| Formula | Space group | Method | Result |
|---|---|---|---|
| In2NpBr4F2 | C2/m | r2SCAN+rVV10 | N_v at 300 K 4.2e+19 per cm³; energy offset ΔE to the next same-spin valence band 0.13 eV; energy offset to the valence-band maximum of the other spin channel 0.14 eV |
| C18H16CuNa2O16 | P-1 | r2SCAN+rVV10 | N_v at 300 K 3.8e+20 per cm³; energy offset ΔE to the next same-spin valence band 0.45 eV; energy offset to the valence-band maximum of the other spin channel 0.43 eV |
| ZnMnO(AsO4) | Pnma | r2SCAN+U | N_v at 300 K 1.9e+19 per cm³; energy offset ΔE to the next same-spin valence band 0.48 eV; energy offset to the valence-band maximum of the other spin channel 1.36 eV |
| Zr3TiF15 | C2/c | r2SCAN+U | N_v at 300 K 1.4e+21 per cm³; energy offset ΔE to the next same-spin valence band 0.00 eV |
| Rb2U3TcO12 | R-3m | r2SCAN | N_v at 300 K 9.8e+19 per cm³; energy offset ΔE to the next same-spin valence band 0.00 eV; energy offset to the valence-band maximum of the other spin channel 1.22 eV |
| CeYH2I4 | P-6m2 | r2SCAN+rVV10 | N_v at 300 K 6.9e+20 per cm³; energy offset ΔE to the next same-spin valence band 0.00 eV; energy offset to the valence-band maximum of the other spin channel 1.35 eV |
| In2NpCl8 | C2/m | r2SCAN+rVV10 | N_v at 300 K 9e+19 per cm³; energy offset ΔE to the next same-spin valence band 0.27 eV; energy offset to the valence-band maximum of the other spin channel 0.85 eV |
| YAu2(SO4)4 | C2/m | r2SCAN | N_v at 300 K 1.5e+20 per cm³; energy offset ΔE to the next same-spin valence band 1.49 eV; energy offset to the valence-band maximum of the other spin channel 1.52 eV |
| RbPuTiCl6 | C2/c | r2SCAN+U+rVV10 | N_v at 300 K 6e+20 per cm³; energy offset ΔE to the next same-spin valence band 0.00 eV |
| K4PaO5 | P-1 | r2SCAN | N_v at 300 K 4.9e+20 per cm³; energy offset ΔE to the next same-spin valence band 0.02 eV; energy offset to the valence-band maximum of the other spin channel 0.16 eV |
| KMnO2 | P21/m | r2SCAN+U | N_v at 300 K 9.9e+20 per cm³; energy offset ΔE to the next same-spin valence band 0.00 eV; energy offset to the valence-band maximum of the other spin channel 0.05 eV |